* Li3Ni5O10 [P1], transition: Néel: HSE06 fit to orders Curie–Weiss temperature Θ$_{CW}$ from a spin-model fit to HSE06 energies of magnetic orders -8 K